DFT results

Task: estimate the the RPA on the rivals' mixture (on r2SCAN's orbitals) result for Bi2GeTe4 (R-3m).
Answer: energy above the mixture of competing phases (RPA) 34 meV atom⁻¹

Task: estimate the r2SCAN meta-GGA result for SrTa2N4 (Cmcm, no. 63).
Answer: electron effective mass along a 0.28 mₑ, electron mass parallel to the b-axis 0.71 mₑ and electron m* (∥ c) 0.89 mₑ

Q: What does HSE06 hybrid DFT give for Sr2CdO2Br2 (C2/m, no. 12)?
A: The theoretical E_gap is 4.46 eV.

Q: What does HSE06 hybrid DFT give for the V_{Si}^{0} defect (site 11 of 12) in ordered Ge0.25Si0.75 (Pm, no. 6) (supercell of 32 atoms)?
A: The theoretical energy of the lowest unoccupied state relative to the highest occupied state is 0.000 eV.

Task: estimate the r2SCAN meta-GGA result for BaScF5 (Immm, no. 71).
Answer: electron DOS mass mde 9.8 mₑ, conduction band effective density of states Nc at 300 K 7.7e+20 cm⁻³, energy separation between the two lowest conduction bands 0.22 eV, valence-band hole effective mass 11 mₑ, hole DOS mass mdh 26 mₑ and valence-band effective DOS at 300 K 3.3e+21 cm⁻³

Q: What does r2SCAN with spin–orbit coupling give for holes in 6R-lead(II) iodide?
A: The thermopower at 600 K for a doping level of 1e+18 cm⁻³ is 648 uV/K, the thermopower at 600 K for a doping level of 1e+19 cm⁻³ is 453 uV/K, the thermopower at 600 K for a doping level of 1e+20 cm⁻³ is 282 uV/K and the thermopower at 600 K for a doping level of 1e+21 cm⁻³ is 164 uV/K.

Task: estimate the r2SCAN+rVV10 result for K4NaCuAs2 (P63/mmc, no. 194).
Answer: 3p-projected electron count per K site in the occupied bands 6.0, potassium 3p band centre (filled states only, valence band top at zero) -14.82 eV, 3d-projected electron count per Cu site in the occupied bands 9.8, copper 3d band centre (filled states only, valence band top at zero) -2.18 eV, 4s-projected electron count per As site in the occupied bands 1.8 and arsenic 4s band centre (filled states only, valence band top at zero) -9.44 eV

Q: What does r2SCAN meta-GGA give for Sc5RhAu4 (P4/mmm)?
A: The zz component of the Rh electric-field-gradient tensor in its principal axis system is -0.89 ×10²¹ V/m² and the rhodium electric field gradient (EFG) asymmetry parameter is 0.00.